First-principles data

Calculations on triclinic C12H24CoN18O10 in P-1, triclinic with r2SCAN+rVV10 yield a density-of-states mass of conduction electrons of 8.4 mₑ, a N_c at 300 K of 6.1e+20 cm^-3, a ΔE to next CB (same spin) of 0.10 eV, an energy distance to the bottom of the conduction band of opposite spin of 0.14 eV, a density-of-states mass m_d* for holes of 15 mₑ and a N_v at 300 K of 1.5e+21 cm^-3. With r2SCAN+rVV10, we obtain for Rb3Ac2USe6 in C2/m a density-of-states mass of conduction electrons of 0.74 mₑ, a N_c at 300 K of 1.6e+19 cm^-3, a ΔE to next CB (same spin) of 0.26 eV, an energy distance to the bottom of the conduction band of opposite spin of 0.14 eV, a hole effective mass of 34 mₑ and a density-of-states mass m_d* for holes of 15 mₑ. With r2SCAN+rVV10, we obtain for triclinic C18H12Cl2N2O in P-1, triclinic a density-of-states mass of conduction electrons of 5.2 mₑ, a N_c at 300 K of 3e+20 cm^-3, an energy separation to the next conduction band of 0.18 eV, a hole effective mass of 12 mₑ, a density-of-states mass m_d* for holes of 8.6 mₑ and a N_v at 300 K of 6.4e+20 cm^-3. With r2SCAN+rVV10, we obtain for monoclinic Rb2CeAcSe4 in P2/m, monoclinic a density-of-states mass of conduction electrons of 16 mₑ, a N_c at 300 K of 1.6e+21 cm^-3, a ΔE to next CB (same spin) of 0.00 eV, a density-of-states mass m_d* for holes of 25 mₑ, a N_v at 300 K of 3.2e+21 cm^-3 and a separation of the two highest valence bands in the VBM spin channel of 1.48 eV. With r²SCAN, we obtain for TlIr(SO4)2 in P-3 a density-of-states mass of conduction electrons of 17 mₑ, a N_c at 300 K of 1.7e+21 cm^-3, an energy separation to the next conduction band of 0.00 eV, a hole effective mass of 30 mₑ, a density-of-states mass m_d* for holes of 29 mₑ and a N_v at 300 K of 3.9e+21 cm^-3. Calculations on rhombohedral CeAc3O6 in R-3, rhombohedral with r2SCAN+U yield a density-of-states mass of conduction electrons of 0.33 mₑ, a N_c at 300 K of 4.7e+18 cm^-3, a ΔE to next CB (same spin) of 1.13 eV, an energy distance to the bottom of the conduction band of opposite spin of 0.03 eV, a density-of-states mass m_d* for holes of 17 mₑ and a N_v at 300 K of 1.8e+21 cm^-3. Calculations on tetragonal AgFe2GaTe4 in I-42m, tetragonal with r2SCAN+rVV10 yield a density-of-states mass of conduction electrons of 1.2 mₑ, a N_c at 300 K of 3.2e+19 cm^-3, a ΔE to next CB (same spin) of 0.60 eV, a hole effective mass of 1.3 mₑ, a density-of-states mass m_d* for holes of 3.5 mₑ and a N_v at 300 K of 1.6e+20 cm^-3. With r2SCAN+rVV10, we obtain for C26H32N4NiO4P2S4 in P-1 a density-of-states mass of conduction electrons of 12 mₑ, a N_c at 300 K of 1e+21 cm^-3, a ΔE to next CB (same spin) of 0.29 eV, an energy distance to the bottom of the conduction band of opposite spin of 0.68 eV, a density-of-states mass m_d* for holes of 9.4 mₑ and a N_v at 300 K of 7.2e+20 cm^-3. Calculations on tetragonal La2Ag2O2SeS in P4mm, tetragonal with r²SCAN yield a density-of-states mass of conduction electrons of 0.35 mₑ, a N_c at 300 K of 5.1e+18 cm^-3, an energy separation to the next conduction band of 1.17 eV, a hole effective mass of 0.78 mₑ, a density-of-states mass m_d* for holes of 1.6 mₑ and a N_v at 300 K of 5.2e+19 cm^-3. With r²SCAN, we obtain for trigonal Rb3TlPu2O9 in P-3m1, trigonal a density-of-states mass of conduction electrons of 6.6 mₑ, a N_c at 300 K of 4.3e+20 cm^-3, a ΔE to next CB (same spin) of 0.00 eV, a hole effective mass of 2.4 mₑ, a density-of-states mass m_d* for holes of 3.2 mₑ and a N_v at 300 K of 1.4e+20 cm^-3. With r2SCAN+rVV10, we obtain for tetragonal Cs2AmCl6 in I4/mmm, tetragonal a density-of-states mass of conduction electrons of 6.2 mₑ, a N_c at 300 K of 3.8e+20 cm^-3, a ΔE to next CB (same spin) of 0.00 eV, an energy distance to the bottom of the conduction band of opposite spin of 2.21 eV, a hole effective mass of 2.1 mₑ and a density-of-states mass m_d* for holes of 1.4 mₑ. Calculations on monoclinic Ba3SrCa2Te6 in C2/m, monoclinic with r2SCAN+rVV10 yield a density-of-states mass of conduction electrons of 0.95 mₑ, a N_c at 300 K of 2.3e+19 cm^-3, an energy separation to the next conduction band of 0.44 eV, a hole effective mass of 0.63 mₑ, a density-of-states mass m_d* for holes of 0.68 mₑ and a N_v at 300 K of 1.4e+19 cm^-3. Calculations on Li8N2Te in I41md with r²SCAN yield a density-of-states mass of conduction electrons of 2.4 mₑ, a N_c at 300 K of 9.6e+19 cm^-3, an energy separation to the next conduction band of 0.46 eV, a hole effective mass of 3.0 mₑ, a density-of-states mass m_d* for holes of 3.9 mₑ and a N_v at 300 K of 1.9e+20 cm^-3. With r²SCAN, we obtain for tetragonal RbYS4 in P4/nbm, tetragonal a density-of-states mass of conduction electrons of 2.6 mₑ, a N_c at 300 K of 1.1e+20 cm^-3, an energy separation to the next conduction band of 0.32 eV, a hole effective mass of 0.51 mₑ, a density-of-states mass m_d* for holes of 1.2 mₑ and a N_v at 300 K of 3.4e+19 cm^-3. With r²SCAN, we obtain for orthorhombic Cd2ZnSnF8 in Cmmm, orthorhombic a density-of-states mass of conduction electrons of 1.5 mₑ, a N_c at 300 K of 4.8e+19 cm^-3, an energy separation to the next conduction band of 1.39 eV, a hole effective mass of 1.9 mₑ, a density-of-states mass m_d* for holes of 5.0 mₑ and a N_v at 300 K of 2.8e+20 cm^-3. With r2SCAN+U, we obtain for monoclinic Ni(SeO3)2 in P2_1/c, monoclinic a density-of-states mass of conduction electrons of 3.8 mₑ, a N_c at 300 K of 1.9e+20 cm^-3, an energy separation to the next conduction band of 0.00 eV, a hole effective mass of 2.9 mₑ, a density-of-states mass m_d* for holes of 4.7 mₑ and a N_v at 300 K of 2.5e+20 cm^-3.